{"formula": "α-Rb2Al2O(BO3)2", "xc": "r²SCAN shifted to the HSE06 gap", "refractive index for 589 nm light polarised parallel to the b-axis": 1.53, "n(589 nm) at 5° from c": 1.54, "refractive index at 589 nm nearly normal to the bc plane": 1.55}
{"formula": "TlMnPdCl6", "sg": "P1", "xc": "r²SCAN+U+rVV10 shifted to the HSE06 gap", "refractive index n at 38° from [010] (λ = 589 nm)": 1.66, "n(589 nm) at 43° from c": 1.95, "refractive index at 589 nm for light polarized at 9° to a": 1.98}
{"formula": "hexagonal Ce3CuSnS7", "sg": "P63", "xc": "r²SCAN shifted to the HSE06 gap", "ordinary refractive index at 589 nm": 2.55, "refractive index for 589 nm light polarised parallel to the c-axis": 2.48}
{"formula": "orthorhombic Co6OF11", "sg": "Amm2", "xc": "r²SCAN+U shifted to the HSE06 gap", "real part of the refractive index for E ∥ a at 589 nm": 1.72, "refractive index for 589 nm light polarised parallel to the b-axis": 1.60, "refractive index for 589 nm light polarised parallel to the c-axis": 2.01}
{"formula": "orthorhombic Ag2Zr(SeO3)2F2", "sg": "Cmce", "xc": "r²SCAN shifted to the HSE06 gap", "real part of the refractive index for E ∥ a at 589 nm": 1.98, "refractive index for 589 nm light polarised parallel to the b-axis": 1.98, "refractive index for 589 nm light polarised parallel to the c-axis": 1.92}
{"formula": "BeVF4", "sg": "Cmcm", "xc": "r²SCAN+U shifted to the HSE06 gap", "real part of the refractive index for E ∥ a at 589 nm": 1.45, "refractive index for 589 nm light polarised parallel to the b-axis": 1.46, "refractive index for 589 nm light polarised parallel to the c-axis": 1.47}
{"formula": "rhombohedral CaAcPTe", "sg": "R3m", "xc": "r²SCAN+rVV10 shifted to the HSE06 gap", "ordinary refractive index at 589 nm": 3.44, "refractive index for 589 nm light polarised parallel to the c-axis": 3.29}
{"formula": "rhombohedral K5AlGe8", "sg": "R-3m", "xc": "r²SCAN shifted to the HSE06 gap", "ordinary refractive index at 589 nm": 3.79, "refractive index for 589 nm light polarised parallel to the c-axis": 4.84}
{"formula": "hexagonal CsAcO2", "sg": "P63/mmc", "xc": "r²SCAN shifted to the HSE06 gap", "ordinary refractive index at 589 nm": 1.95, "refractive index for 589 nm light polarised parallel to the c-axis": 1.91}
{"formula": "tetragonal CaPbZn2F8", "sg": "I-4", "xc": "r²SCAN shifted to the HSE06 gap + SOC", "ordinary refractive index at 589 nm": 1.62, "refractive index for 589 nm light polarised parallel to the c-axis": 1.61}
{"formula": "trigonal Tl3Mg2SnF9", "sg": "P-3m1", "xc": "r²SCAN shifted to the HSE06 gap", "ordinary refractive index at 589 nm": 1.89, "refractive index for 589 nm light polarised parallel to the c-axis": 1.86}
{"formula": "Ba3(BO3)2", "sg": "R-3c", "xc": "r²SCAN shifted to the HSE06 gap", "ordinary refractive index at 589 nm": 1.80, "refractive index for 589 nm light polarised parallel to the c-axis": 1.69, "experiment": "Ba3(BO3)2 (phase not stated): refractive index = 1.768 (at 589 nm, greatest principal value)"}
{"formula": "monoclinic Ag2In2SnS6", "sg": "C2/m", "xc": "r²SCAN shifted to the HSE06 gap", "n(589 nm) at 37° from c": 3.05, "refractive index for 589 nm light polarised parallel to the b-axis": 3.10, "refractive index at 589 nm for light polarized at 51° to a": 3.30}
{"formula": "rhombohedral Tl2SrTe2", "sg": "R-3m", "xc": "r²SCAN+rVV10 shifted to the HSE06 gap", "ordinary refractive index at 589 nm": 3.60, "refractive index for 589 nm light polarised parallel to the c-axis": 3.45}
{"formula": "rhombohedral Ba3PrInS6", "sg": "R-3c", "xc": "r²SCAN+rVV10 shifted to the HSE06 gap", "ordinary refractive index at 589 nm": 2.42, "refractive index for 589 nm light polarised parallel to the c-axis": 2.55}
{"formula": "monoclinic RbFeBr4", "sg": "P21/m", "xc": "r²SCAN+U+rVV10 shifted to the HSE06 gap", "n(589 nm) at 40° from c": 1.87, "refractive index for 589 nm light polarised parallel to the b-axis": 1.88, "refractive index at 589 nm for light polarized at 50° to a": 1.90}